According to r2SCAN meta-GGA, Sr8PdAg2 (C2/m) has a nearest-neighbour Sr–Pd distance of 2.99 Å and a nearest-neighbour Sr–Ag distance of 3.22 Å.

According to r2SCAN+U, NpTi2O6 (C2/m) has a ⟨V_Bader⟩(Np) of 16.2 Å³, a ⟨V_Bader⟩(Ti) of 6.9 Å³ and a ⟨V_Bader⟩(O) of 13.7 Å³.

According to HSE06 with spin–orbit coupling, Ba2ZrTiN4 (P4mm) has an undoped Seebeck coefficient at 900 K in the density-of-states scattering model of -982 μV/K.

At the r2SCAN meta-GGA level, Ru2Si (Pnma) shows a Δ_SC of 0.13 meV, a London penetration length of 65 nm, a coherence length in the superconducting state of 350 nm, an electronic specific heat coefficient γ including electron-phonon enhancement of 7.2 mJ/(K² mol of formula units), a spin-summed Fermi-level DOS of 0.70 per eV per atom and a plasma frequency of 3.6 eV.

According to PET-MAD-S 1.6 (machine-learned potential), NaAlS2 (P-3m1) has a min. optical phonon freq. at Γ (imag. as negative) of 130.0 cm-1, an average κ_L at room temperature of 6.689 W/mK, an in-plane (⊥ c) lattice thermal conductivity at room temperature of 8.344 W/mK, a lattice contribution to the c-axis thermal conductivity at room temperature of 3.377 W/mK and an isotropic average of the lattice thermal conductivity tensor at room temperature in the absence of isotopic disorder of 6.715 W/mK.

According to r2SCAN meta-GGA, a (011) slab of Mg5WC4 (Pmmn) has a surface IP of 3.74 eV.

At the r2SCAN meta-GGA level, a (10-14) slab of rhombohedral MoB2 (outermost layer MoB2, subsurface MoB2) shows an outward relaxation of surface Mo atoms relative to the slab center of -0.16 Å.

At the r2SCAN+rVV10 level, W (110) deposited on Al-terminated V2AlC (0001) shows a reversible work per unit area to separate the interface into two free surfaces of 4.33 J/m2, a metal–substrate work of adhesion W_a (not exceeding 2σ_metal) of 4.33 J/m2, a θ_c of 83.9 deg and a vertical distance across the interface of 2.21 Å.